Formula; Symmetry; System; Method; Remark; Result
alpha-germanium telluride; R3m; B_Te defect; HSE06; -; "charge-state transition level (0/1-) referenced to the VBM 0.00 eV; charge-state transition level (0/1-) under the CBM 0.73 eV; charge-state transition level (1-/2-) referenced to the VBM 0.00 eV; charge-state transition level (1-/2-) under the CBM 0.73 eV; charge-state transition level (2-/3-) referenced to the VBM 0.00 eV; charge-state transition level (2-/3-) under the CBM 0.73 eV"
Mg2CdZnSe4; I-42m; N_Se defect; r²SCAN+rVV10 with HSE06 band edges; -; "charge-state transition level (0/1-) referenced to the VBM 0.54 eV; charge-state transition level (0/1-) under the CBM 2.17 eV"
zinc-blende boron nitride; -; Li_i defect; r²SCAN with HSE06 band edges; -; "charge-state transition level (1+/0) referenced to the VBM 5.69 eV; charge-state transition level (1+/0) under the CBM 0.11 eV"
Ra2B5O9I; Pnn2; O vacancy, site 4c at 0.23 0.3 0.05; r²SCAN with HSE06 band edges; further charges may be stable; "charge-state transition level (2+/0) referenced to the VBM 3.13 eV; charge-state transition level (2+/0) under the CBM 2.21 eV"
a-Nb2O5; -; V_O defect, avg. over sites; HSE06; "this method failed its lab check; a learned potential made the glass; the carrier often lies away from the defect"; "charge-state transition level (1+/0) referenced to the VBM 3.65 eV; charge-state transition level (1+/0) under the CBM 0.66 eV"
Sr3O(CO4); I4/mcm; Y on Sr's site, site 8h at 0.18 0.68 0; DD-RSH-CAM; -; "charge-state transition level (1+/0) referenced to the VBM 6.68 eV; charge-state transition level (1+/0) under the CBM 1.69 eV; charge-state transition level (0/1-) referenced to the VBM 7.61 eV; charge-state transition level (0/1-) under the CBM 0.76 eV"
CaAl2O4 (monocalcium aluminate); P2_1/m; Li_Ca defect; DD-RSH-CAM; further charges may be stable; "charge-state transition level (0/1-) referenced to the VBM 2.10 eV; charge-state transition level (0/1-) under the CBM 6.68 eV"
DyPS4; I4_1/acd; V_S defect, Wyckoff site 32g, x = 0.09, y = 0.11, z = 0.0; r²SCAN with HSE06 band edges; "further charges may be stable; 4f levels left out"; "charge-state transition level (2+/1+) referenced to the VBM 0.73 eV; charge-state transition level (2+/1+) under the CBM 2.48 eV; charge-state transition level (1+/0) referenced to the VBM 1.06 eV; charge-state transition level (1+/0) under the CBM 2.15 eV"
Sr2SnO4 (strontium orthostannate); Cmce; Gd_Sr defect; HSE06; "further charges may be stable; 4f levels left out"; "charge-state transition level (1+/1-) referenced to the VBM 4.55 eV; charge-state transition level (1+/1-) under the CBM 0.05 eV"
CaSc2S4; Pnma; Sc_i defect; r²SCAN with HSE06 band edges; further charges may be stable; "charge-state transition level (3+/2+) referenced to the VBM 1.53 eV; charge-state transition level (3+/2+) under the CBM 0.74 eV; charge-state transition level (2+/1+) referenced to the VBM 1.87 eV; charge-state transition level (2+/1+) under the CBM 0.40 eV"
wurtzite GaN; P63mc; Be on Ga's site next to Zn on Ga's site; r2SCAN; -; charge-state transition level (1-/2-) referenced to the VBM 0.69 eV
In3AlAs4; P-43m; Si_Al defect; r²SCAN+rVV10 with HSE06 band edges; further charges may be stable; "charge-state transition level (1+/0) referenced to the VBM 1.03 eV; charge-state transition level (1+/0) under the CBM 0.01 eV"
wurtzite indium nitride; -; vanadium atom occupying an indium lattice site; r²SCAN with HSE06 band edges; "further charges may be stable; Its formation energy is below zero at every Fermi level, so either the crystal takes up this defect in bulk, or a competing phase that would limit it isn't listed"; "charge-state transition level (2+/1+) referenced to the VBM 0.66 eV; charge-state transition level (2+/1+) under the CBM 0.02 eV"
AgCuGa2Se4; I-4; interstitial Se; HSE06; -; "charge-state transition level (1+/0) referenced to the VBM 0.06 eV; charge-state transition level (1+/0) under the CBM 1.25 eV"
monoclinic hafnium oxide; P2_1/c; Li_i-C_O associate; HSE06; C_O–Li_i(+5) may not be converged; "charge-state transition level (5+/1+) referenced to the VBM 2.62 eV; charge-state transition level (5+/1+) under the CBM 3.06 eV"
RbTiO(PO4); Pna21; Ga on Ti's site, site 4a at 0.25 0.76 0.82; r²SCAN with HSE06 band edges; -; "charge-state transition level (1+/0) referenced to the VBM 0.91 eV; charge-state transition level (1+/0) under the CBM 3.88 eV; charge-state transition level (0/1-) referenced to the VBM 1.30 eV; charge-state transition level (0/1-) under the CBM 3.49 eV"
CaZn2Sb2; P-3m1; Li_Ca defect; DD-RSH-CAM; -; "charge-state transition level (0/1-) referenced to the VBM 0.00 eV; charge-state transition level (0/1-) under the CBM 0.58 eV"
NaBaPdH3; P6_3/mmc; V_Na defect; HSE06; further charges may be stable; "charge-state transition level (1+/1-) referenced to the VBM 0.60 eV; charge-state transition level (1+/1-) under the CBM 1.74 eV"
alpha-NaFeO2-type SrHfN2; -; H_i defect; r²SCAN with HSE06 band edges; -; "charge-state transition level (1+/0) referenced to the VBM 1.19 eV; charge-state transition level (1+/0) under the CBM 0.00 eV"
SbPO4; P21/m; interstitial O; HSE06; -; "charge-state transition level (2+/0) referenced to the VBM 0.79 eV; charge-state transition level (2+/0) under the CBM 4.67 eV"
Na2BeSiO4; P2_1/c; V_Na defect, Wyckoff 4e, x = 0.26, y = 0.68, z = 0.14; HSE06; further charges may be stable; "charge-state transition level (0/1-) referenced to the VBM 0.66 eV; charge-state transition level (0/1-) under the CBM 5.86 eV"
BiCuO2; P2_1/m; Mg_Cu defect; HSE06; -; "charge-state transition level (1+/0) referenced to the VBM 1.82 eV; charge-state transition level (1+/0) under the CBM 0.01 eV"
LaSbS2Br2; P2_1/c; V_Sb defect, Wyckoff 4e, x = 0.23, y = 0.66, z = 0.95; r²SCAN+rVV10 with HSE06 band edges; -; "charge-state transition level (1+/1-) referenced to the VBM 0.94 eV; charge-state transition level (1+/1-) under the CBM 2.04 eV; charge-state transition level (1-/3-) referenced to the VBM 2.14 eV; charge-state transition level (1-/3-) under the CBM 0.85 eV"
Hf3TiO8; P-1; Cr on Hf's site, site 2i at 0.22 0.79 0.77; r²SCAN with HSE06 band edges; -; "charge-state transition level (2+/1+) referenced to the VBM 1.07 eV; charge-state transition level (2+/1+) under the CBM 3.52 eV; charge-state transition level (1+/0) referenced to the VBM 1.47 eV; charge-state transition level (1+/0) under the CBM 3.12 eV; charge-state transition level (0/1-) referenced to the VBM 2.00 eV; charge-state transition level (0/1-) under the CBM 2.58 eV"
Zn(N3)2; P21/c; P on N's site, site 4e at 0.41 0.57 0.82; r²SCAN+rVV10 with HSE06 band edges; -; "charge-state transition level (1+/0) referenced to the VBM 1.35 eV; charge-state transition level (1+/0) under the CBM 3.56 eV; charge-state transition level (0/1-) referenced to the VBM 2.67 eV; charge-state transition level (0/1-) under the CBM 2.23 eV; charge-state transition level (1-/2-) referenced to the VBM 3.66 eV; charge-state transition level (1-/2-) under the CBM 1.25 eV"
sphalerite zinc selenide; -; H_i-Al_Zn associate; HSE06; -; "charge-state transition level (2+/0) referenced to the VBM 0.94 eV; charge-state transition level (2+/0) under the CBM 1.47 eV"
Ga3AlN4; P-43m; O_N defect; HSE06; -; "charge-state transition level (1+/0) referenced to the VBM 3.59 eV; charge-state transition level (1+/0) under the CBM 0.04 eV"
anatase (titanium dioxide); -; Fe_Ti defect; r²SCAN with HSE06 band edges; further charges may be stable; "charge-state transition level (1+/0) referenced to the VBM 1.48 eV; charge-state transition level (1+/0) under the CBM 2.16 eV; charge-state transition level (0/1-) referenced to the VBM 1.54 eV; charge-state transition level (0/1-) under the CBM 2.10 eV; charge-state transition level (1-/2-) referenced to the VBM 3.38 eV; charge-state transition level (1-/2-) under the CBM 0.25 eV"
Sr2Bi2O2Se3; C2/m; Ni_Bi defect; HSE06; further charges may be stable; "charge-state transition level (1-/2-) referenced to the VBM 1.55 eV; charge-state transition level (1-/2-) under the CBM 0.14 eV"
MgZnO2; Pmc21; Li on Zn's site; DD-RSH-CAM; further charges may be stable; "charge-state transition level (0/1-) referenced to the VBM 2.46 eV; charge-state transition level (0/1-) under the CBM 3.28 eV"
beta-Si3N4; P63/m; C on Si's site next to O on N's site; r2SCAN; "some electrons of C_Si–O_N(-3) may be the host's own; C_Si–O_N(-7) can rearrange into a lower defect; the host may rearrange around C_Si–O_N(-7); C_Si–O_N(-7) may not be converged; some electrons of C_Si–O_N(-7) may be the host's own"; charge-state transition level (3-/7-) referenced to the VBM 4.84 eV
AuSbO3; C2/m; Au_Sb defect; r²SCAN with HSE06 band edges; The perfect crystal gains by a distortion that a defect or a carrier set off in another calculation, so it is probably unstable at 0 K, and these numbers are for the undistorted form; charge-state transition level (0/1-) referenced to the VBM 0.46 eV